First-principles data

Calculations on BBr$_2$MgNaO$_3$Zn (R3) with PBEsol yield a conventional cell volume (hexagonal axes, Z = 3) of 567.7 Å³ and a volume per atom of 21.03 Å³.

Calculations on Ga2Se3 (Pnma) with rVV10 yield a conventional cell volume of 534.1 Å³ and a number of atoms in the cell of 20.

Calculations on the mercury cadmium telluride HgCdTe$_2$ (P3m1) with vdW-DF3-opt1 yield a conventional cell volume of 240.0 Å³ and a number of formula units Z of 2.

Calculations on CHfN$_3$Nb$_3$ (P3m1) with PBEsol yield a conventional cell volume of 86.38 Å³, a number of atoms in the cell of 8 and a volume per atom of 10.80 Å³.

Calculations on Ag$_2$BaSe$_2$SiTe$_2$ (C2) with r²SCAN+rVV10 yield a conventional cell volume of 458.4 Å³ and a number of atoms in the cell of 16.

With r2SCAN, we obtain for the vanadium beryllium carbide V$_4$Be$_2$C$_5$ (R$\bar{3}$m) a conventional cell volume (hexagonal axes, Z = 3) of 278.5 Å³.

With AM05, we obtain for the silver copper aluminum telluride AgCuAl$_2$Te$_4$ (I$\bar{4}$) a conventional cell volume of 465.9 Å³, a number of atoms in the cell of 16 and a volume per atom of 29.12 Å³.

With optB88-vdW, we obtain for zirconium ditelluride (P$\bar{3}$m1) a conventional cell volume (Z = 1) of 92.46 Å³.

Calculations on Mg3Ag (Immm) with MACE-MPA-0 (machine-learned potential) yield a conventional cell volume of 163.2 Å³, a number of formula units Z of 2 and a volume per atom of 20.39 Å³.

Calculations on the rubidium barium fluoride RbBaF$_3$ (R3c) with PET-MAD-S 1.6 (machine-learned potential) yield a conventional cell volume (hexagonal axes, 30 atoms) of 704.9 Å³ and a volume per atom of 23.50 Å³.

With PET-OMat-S (machine-learned potential), we obtain for TiMoN2 (P-3m1) a conventional cell volume of 39.67 Å³ and a number of formula units Z of 1.

Calculations on the strontium lanthanum iron oxide SrLaFeO$_4$ (Cmcm) with PW91 yield a conventional cell volume of 379.1 Å³ and a number of atoms in the cell of 28.

With r2SCAN, we obtain for the zinc nickel oxide ZnNi$_3$O$_4$ (Pm$\bar{3}$m) a conventional cell volume (Z = 1) of 73.52 Å³.

Calculations on intermetallic HfPd$_3$ (Pm$\bar{3}$m) with r2SCAN yield a conventional cell volume (Z = 1) of 63.10 Å³ and a volume per atom of 15.77 Å³.

Calculations on intermetallic HfZr$_2$Rh$_3$ (Immm) with SevenNet-0 (machine-learned potential) yield a conventional cell volume (Z = 2) of 220.7 Å³.

With MACE-MPA-0 (machine-learned potential), we obtain for lithium iron(III) oxide (I4$_1$/amd) a conventional cell volume of 153.5 Å³ and a number of formula units Z of 4.